Simulation summary

r²SCAN gives triclinic SrAg<sub>2</sub>SiS<sub>3</sub>Se (space group P1) a formation energy from the elements of -0.99 eV per atom.
r²SCAN predicts that triclinic Sr<sub>4</sub>Zr<sub>3</sub>TiO<sub>12</sub> (space group P-1) has a formation energy from the elements of -3.54 eV per atom.